Crystal & Space group & Method & Result \\
\hline
CsHO$_4$Se & P2$_1$/c, monoclinic & r2SCAN & square root of the per-axis mean-square displacement (MSD) of Cs at 298 K 0.166 Å; square root of the per-axis mean-square displacement (MSD) of H at 298 K 0.201 Å; square root of the per-axis mean-square displacement (MSD) of Se at 298 K 0.144 Å; square root of the per-axis mean-square displacement (MSD) of O at 298 K 0.199 Å \\
CSiTa$_3$ & Cmcm, orthorhombic & r2SCAN & square root of the per-axis mean-square displacement (MSD) of Ta at 298 K 0.052 Å; square root of the per-axis mean-square displacement (MSD) of Si at 298 K 0.059 Å; square root of the per-axis mean-square displacement (MSD) of C at 298 K 0.059 Å \\
Zn2InPN4 & Pmn21 & r2SCAN & square root of the per-axis mean-square displacement (MSD) of Zn at 298 K 0.071 Å; square root of the per-axis mean-square displacement (MSD) of In at 298 K 0.066 Å; square root of the per-axis mean-square displacement (MSD) of P at 298 K 0.054 Å; square root of the per-axis mean-square displacement (MSD) of N at 298 K 0.066 Å \\
BaO$_3$Si & C2/c, monoclinic & r2SCAN & square root of the per-axis mean-square displacement (MSD) of Ba at 298 K 0.088 Å; square root of the per-axis mean-square displacement (MSD) of Si at 298 K 0.078 Å; square root of the per-axis mean-square displacement (MSD) of O at 298 K 0.100 Å \\
Cd$_8$SeTe$_7$ & F-43m, cubic & r²SCAN+rVV10 & square root of the per-axis mean-square displacement (MSD) of Cd at 298 K 0.160 Å; square root of the per-axis mean-square displacement (MSD) of Te at 298 K 0.140 Å; square root of the per-axis mean-square displacement (MSD) of Se at 298 K 0.135 Å \\
As$_2$Mn$_3$O$_8$ & P2$_1$/c, monoclinic & r²SCAN+U & square root of the per-axis mean-square displacement (MSD) of Mn at 298 K 0.102 Å; square root of the per-axis mean-square displacement (MSD) of As at 298 K 0.078 Å; square root of the per-axis mean-square displacement (MSD) of O at 298 K 0.106 Å \\
primitive tetragonal DyRh₄B₄ & - & r2SCAN & square root of the per-axis mean-square displacement (MSD) of Dy at 298 K 0.075 Å; square root of the per-axis mean-square displacement (MSD) of Rh at 298 K 0.067 Å; square root of the per-axis mean-square displacement (MSD) of B at 298 K 0.083 Å \\
AgCaP & Pnma, orthorhombic & r2SCAN & square root of the per-axis mean-square displacement (MSD) of Ca at 298 K 0.090 Å; square root of the per-axis mean-square displacement (MSD) of Ag at 298 K 0.115 Å; square root of the per-axis mean-square displacement (MSD) of P at 298 K 0.085 Å \\
B$_4$MoTb & Pbam, orthorhombic & r2SCAN & square root of the per-axis mean-square displacement (MSD) of Tb at 298 K 0.051 Å; square root of the per-axis mean-square displacement (MSD) of Mo at 298 K 0.043 Å; square root of the per-axis mean-square displacement (MSD) of B at 298 K 0.060 Å \\
CaN$_2$Sn$_2$ & R-3m, rhombohedral & r²SCAN+rVV10 & square root of the per-axis mean-square displacement (MSD) of Ca at 298 K 0.080 Å; square root of the per-axis mean-square displacement (MSD) of Sn at 298 K 0.083 Å; square root of the per-axis mean-square displacement (MSD) of N at 298 K 0.085 Å \\
SnRuSbO6 & P42nm & r2SCAN & square root of the per-axis mean-square displacement (MSD) of Sn at 298 K 0.053 Å; square root of the per-axis mean-square displacement (MSD) of Ru at 298 K 0.048 Å; square root of the per-axis mean-square displacement (MSD) of Sb at 298 K 0.050 Å; square root of the per-axis mean-square displacement (MSD) of O at 298 K 0.073 Å \\
CsS$_2$Tm & R-3m, rhombohedral & r²SCAN+rVV10 & square root of the per-axis mean-square displacement (MSD) of Cs at 298 K 0.121 Å; square root of the per-axis mean-square displacement (MSD) of Tm at 298 K 0.084 Å; square root of the per-axis mean-square displacement (MSD) of S at 298 K 0.090 Å \\
MnGa2WO8 & Cmmm & r²SCAN+U & square root of the per-axis mean-square displacement (MSD) of Mn at 298 K 0.056 Å; square root of the per-axis mean-square displacement (MSD) of Ga at 298 K 0.072 Å; square root of the per-axis mean-square displacement (MSD) of W at 298 K 0.061 Å; square root of the per-axis mean-square displacement (MSD) of O at 298 K 0.070 Å \\
C$_2$CuN$_2$S$_2$ & P-1, triclinic & r²SCAN+rVV10 & square root of the per-axis mean-square displacement (MSD) of Cu at 298 K 0.165 Å; square root of the per-axis mean-square displacement (MSD) of C at 298 K 0.149 Å; square root of the per-axis mean-square displacement (MSD) of N at 298 K 0.169 Å; square root of the per-axis mean-square displacement (MSD) of S at 298 K 0.162 Å \\
BaGe$_3$Pt & I4mm, tetragonal & r2SCAN & square root of the per-axis mean-square displacement (MSD) of Ba at 298 K 0.085 Å; square root of the per-axis mean-square displacement (MSD) of Pt at 298 K 0.076 Å; square root of the per-axis mean-square displacement (MSD) of Ge at 298 K 0.087 Å \\
YCrO3 & Pnma & r²SCAN+U & square root of the per-axis mean-square displacement (MSD) of Y at 298 K 0.063 Å; square root of the per-axis mean-square displacement (MSD) of Cr at 298 K 0.053 Å; square root of the per-axis mean-square displacement (MSD) of O at 298 K 0.071 Å \\
Ca3Ga3TaSi2O14 & P321 & r2SCAN & square root of the per-axis mean-square displacement (MSD) of Ca at 298 K 0.127 Å; square root of the per-axis mean-square displacement (MSD) of Ga at 298 K 0.080 Å; square root of the per-axis mean-square displacement (MSD) of Ta at 298 K 0.071 Å; square root of the per-axis mean-square displacement (MSD) of Si at 298 K 0.080 Å; square root of the per-axis mean-square displacement (MSD) of O at 298 K 0.105 Å \\
K2Mn(SeO3)2 & R-3m & r²SCAN+U & square root of the per-axis mean-square displacement (MSD) of K at 298 K 0.142 Å; square root of the per-axis mean-square displacement (MSD) of Mn at 298 K 0.097 Å; square root of the per-axis mean-square displacement (MSD) of Se at 298 K 0.093 Å; square root of the per-axis mean-square displacement (MSD) of O at 298 K 0.128 Å \\
In$_3$NO$_3$ & R-3m, rhombohedral & r2SCAN & square root of the per-axis mean-square displacement (MSD) of In at 298 K 0.069 Å; square root of the per-axis mean-square displacement (MSD) of O at 298 K 0.078 Å; square root of the per-axis mean-square displacement (MSD) of N at 298 K 0.072 Å \\
PrCrO3 & Pnma & r²SCAN+U & square root of the per-axis mean-square displacement (MSD) of Pr at 298 K 0.066 Å; square root of the per-axis mean-square displacement (MSD) of Cr at 298 K 0.053 Å; square root of the per-axis mean-square displacement (MSD) of O at 298 K 0.075 Å \\
FePtSn$_2$Ta$_2$ & I-42d, tetragonal & r2SCAN & square root of the per-axis mean-square displacement (MSD) of Ta at 298 K 0.058 Å; square root of the per-axis mean-square displacement (MSD) of Fe at 298 K 0.060 Å; square root of the per-axis mean-square displacement (MSD) of Pt at 298 K 0.058 Å; square root of the per-axis mean-square displacement (MSD) of Sn at 298 K 0.062 Å \\
LaAl3(BO3)4 & R32 & r2SCAN & square root of the per-axis mean-square displacement (MSD) of La at 298 K 0.072 Å; square root of the per-axis mean-square displacement (MSD) of Al at 298 K 0.060 Å; square root of the per-axis mean-square displacement (MSD) of B at 298 K 0.064 Å; square root of the per-axis mean-square displacement (MSD) of O at 298 K 0.073 Å \\
S$_2$Ta$_3$ & Aem2, orthorhombic & r2SCAN & square root of the per-axis mean-square displacement (MSD) of Ta at 298 K 0.057 Å; square root of the per-axis mean-square displacement (MSD) of S at 298 K 0.068 Å \\